DFT results

La₂Y₂Rh₃ intermetallic (space group I2₁3); r2SCAN; bulk modulus B0: 67 GPa
manganese nickel arsenide MnNiAs₆ (space group C2/m); r2SCAN; bulk modulus B0: 59 GPa
Nb6SnBi (space group Pm-3); PBEsol; bulk modulus B0: 174 GPa
Zr₂Zn₂Ga intermetallic (space group Cmmm); r2SCAN; bulk modulus B0: 115 GPa